Calculated properties

r²SCAN+rVV10 gives monoclinic Br2 N2 Sr1 in C2/m, No. 12 a conventional cell volume of 322.9 Å³, a number of formula units Z of 2 and a volume per atom of 32.29 Å³.